Calculated properties

When tetragonal BaSrCa4Ru8Si8 (space group P4mm, #99) is calculated with r2SCAN, the volume of the unit cell is 452.3 Å³ and the number of formula units Z is 1.
When cubic WSi (space group Pm-3m, #221) is calculated with r2SCAN, the volume of the unit cell (2 atoms) is 27.99 Å³.
We ran PBEsol on triclinic Au3GeSb (space group P-1, #2) and found that its volume of the unit cell (10 atoms) is 210.1 Å³.
We ran MACE-MPA-0 (machine-learned potential) on monoclinic Ga4AlBP6 (space group Cm, #8) and found that its volume of the unit cell (Z = 2) is 463.4 Å³ and its volume per atom is 19.31 Å³.
When tetragonal EuCuSCl (space group P4/nmm, #129) is calculated with SevenNet-l3i5 (machine-learned potential), the volume of the unit cell (Z = 2) is 163.9 Å³.
We ran PBEsol on Li2AuBi (space group F-43m) and found that its volume of the unit cell (16 atoms) is 299.3 Å³.
We ran r2SCAN on hexagonal Na9Sn4 (space group P6_3/mmc, #194) and found that its volume of the unit cell is 725.7 Å³ and its number of formula units Z is 2.
We ran PBEsol on B3 beryllium sulphide and found that its volume of the unit cell (Z = 4) is 113.6 Å³.